Computed values

Compound  Symmetry  Method  Result
RbHg₂InTe₄  I222, no. 23  HSE06 hybrid DFT  unit cell volume (Z = 2) 651.1 Å³; volume per atom 40.69 Å³
Tl₂SrZn₂S₄  C2/m, no. 12  r2SCAN meta-GGA  unit cell volume 459.8 Å³; number of formula units Z 2; volume per atom 25.54 Å³
MoP  Cmcm, no. 63  r2SCAN meta-GGA  unit cell volume 112.0 Å³; number of formula units Z 4; volume per atom 14.00 Å³
In₂AlS₄  Imma, no. 74  r2SCAN+rVV10  unit cell volume 598.1 Å³; number of atoms in the cell 28
In₂Bi  P6₃/mmc, no. 194  r2SCAN meta-GGA  unit cell volume (6 atoms) 173.9 Å³
In₂PN  P4/mmm, no. 123  PET-OMat-S (machine-learned potential)  unit cell volume 69.25 Å³; number of atoms in the cell 4; volume per atom 17.31 Å³
Ba₂AuCu  R3m, no. 160  HSE06 hybrid DFT  unit cell volume (hexagonal axes, Z = 3) 470.5 Å³
AgBe4VO7  P63mc  r2SCAN meta-GGA  unit cell volume 216.1 Å³; number of formula units Z 2; volume per atom 8.310 Å³
B₉O  C2/m, no. 12  r2SCAN meta-GGA  unit cell volume (80 atoms) 589.6 Å³; volume per atom 7.370 Å³
ReBe₂  P6/mmm, no. 191  r2SCAN meta-GGA  unit cell volume (3 atoms) 29.07 Å³; volume per atom 9.690 Å³
HfRu  R3̄m, no. 166  PET-OMAD-S (machine-learned potential)  unit cell volume (hexagonal axes, Z = 3) 98.92 Å³
LuScIn₄S₈  C2/m, no. 12  SG4  unit cell volume 653.2 Å³; number of atoms in the cell 28